Simulation summary

DFT (PBE) predicts that LiCrC₂O₆ (R32) has a unit cell volume (hexagonal axes, Z = 3) of 302.4 Å³. PET-OMat-S (machine-learned potential) gives Zn₂CuAl (Cmmm) a conventional cell volume (Z = 2) of 114.9 Å³. r²SCAN+U gives Li₄Mn₃Fe₃Sb₂O₁₆ (P1) a unit cell volume (Z = 1) of 293.7 Å³. r²SCAN+rVV10 predicts that ordered Ga₀.₈₇₅Al₀.₁₂₅S (P3m1) has a cell volume V of 345.4 Å³, a number of atoms in the cell of 16 and a volume per atom of 21.59 Å³. DFT (PBEsol) predicts that CuPt-ordered GaAlAs₂ (R3m) has a unit cell volume (hexagonal axes) of 276.0 Å³ and a number of formula units Z of 3. DFT (r2SCAN) gives Sr2Ag2O3 (Cc) a cell volume V (Z = 4) of 534.0 Å³. DFT (r2SCAN) predicts that LaIrGa₃ (I4mm) has a unit cell volume (10 atoms) of 198.9 Å³. DFT (r2SCAN) predicts that TiCo₆Ge₆ (P6/mmm) has a unit cell volume (13 atoms) of 163.7 Å³ and a volume per atom of 12.59 Å³. DFT (PBEsol) predicts that Mo₂RuNi (P4/mmm) has a unit-cell volume (4 atoms) of 54.02 Å³. MS0 predicts that Pt₅Zn₃ (Cmmm) has a cell volume of 225.5 Å³ and a number of atoms in the cell of 16. DFT (PBEsol) gives ordered HgS₀.₆Se₀.₄ (I-4m2) a unit cell volume of 534.2 Å³, a number of atoms in the cell of 20 and a volume per atom of 26.71 Å³. r²SCAN+rVV10 predicts that Sn₂GeC₉ (P3m1) has a unit cell volume of 115.6 Å³, a number of formula units Z of 1 and a volume per atom of 9.632 Å³. DFT (PBE) predicts that SiSe2 (I-42d) has a cell volume of 329.7 Å³, a number of formula units Z of 4 and a volume per atom of 27.47 Å³. DFT (r2SCAN) predicts that Hf2NbC3 (P-3m1) has a cell volume V of 72.21 Å³ and a number of formula units Z of 1. MACE-MPA-0 (machine-learned potential) predicts that Pd3PtNi6 (Pm) has a volume of the unit cell (Z = 1) of 128.9 Å³. SCAN+rVV10 gives InGaSb₂Se₂ (Pm) a unit cell volume of 187.6 Å³ and a number of atoms in the cell of 6. DFT (PBEsol) gives Cs₂InGaH₄ (Amm2) a unit cell volume of 375.6 Å³, a number of formula units Z of 2 and a volume per atom of 23.47 Å³. PET-OMat-S (machine-learned potential) gives BaNiSiGe (Pm) a volume of the conventional unit cell (Z = 2) of 170.7 Å³. DFT (r2SCAN) predicts that In₂Sn (Fm-3m) has a volume of the unit cell (12 atoms) of 369.2 Å³. rVV10 predicts that Mg₂Al₂Te₄Se (P-3m1) has a cell volume V of 264.6 Å³, a number of formula units Z of 1 and a volume per atom of 29.40 Å³. PET-OMat-S (machine-learned potential) predicts that Ba2ZnAg3Sn4 (P-4m2) has a unit-cell volume of 272.9 Å³ and a number of formula units Z of 1. MACE-MPA-0+D3(BJ) (machine-learned potential) predicts that ordered Ba₀.₅Ca₀.₅O (P6₃/mmc) has a unit cell volume of 137.3 Å³, a number of atoms in the cell of 8 and a volume per atom of 17.17 Å³. r²SCAN+rVV10 predicts that TiTeF8 (P21/m) has a volume of the unit cell (20 atoms) of 313.4 Å³. DFT (r2SCAN) predicts that RbZnIn₂P₃ (P4₂/mmc) has a unit cell volume (14 atoms) of 365.0 Å³.